{"formula": "CaLa3Pt3", "sg": "R-3", "xc": "DFT (r2SCAN)", "hull distance [meV/atom]": 41, "crystal binding energy relative to isolated atoms [eV per atom]": 5.48, "DOS at the Fermi level [per eV per atom]": 0.71, "Sommerfeld parameter γ from the bare DOS at E_F [mJ/(mol K²)]": 11.69, "density [g/cc]": 8.64, "formation energy per atom including spin-orbit coupling [eV per atom]": -1.031}
{"formula": "GeSi", "sg": "P2_1", "xc": "self-consistent phonons (a learned potential corrected by r²SCAN, on DFT's structure as the potential relaxed it when warm)", "SCPH vibrational entropy S_vib at 300 K (r2SCAN-corrected potential) [J/(mol K)]": 49.6, "SCPH phonon free energy at 300 K using a machine-learned potential corrected to r2SCAN [meV/atom]": 12.3, "SCPH atomic volume at 300 K using an r2SCAN-corrected potential [Å^3/atom]": 21.50, "anharmonicity measure σ at 300 K from SCPH with an r2SCAN-corrected potential": 0.16}
{"formula": "Zr2V4Ga3C3", "sg": "C2/c", "xc": "DFT (r2SCAN)", "hull distance [meV/atom]": 0.0, "crystal binding energy relative to isolated atoms [eV per atom]": 5.84, "DOS at the Fermi level [per eV per atom]": 0.46, "Sommerfeld parameter γ from the bare DOS at E_F [mJ/(mol K²)]": 13.0, "density [g/cc]": 6.73}
{"formula": "SrMg2Ag2Sn2", "sg": "R-3m", "xc": "DFT (r2SCAN)", "hull distance [meV/atom]": 8, "crystal binding energy relative to isolated atoms [eV per atom]": 2.88, "DOS at the Fermi level [per eV per atom]": 0.23, "Sommerfeld parameter γ from the bare DOS at E_F [mJ/(mol K²)]": 3.85, "density [g/cc]": 5.75, "formation energy per atom including spin-orbit coupling [eV per atom]": -0.387}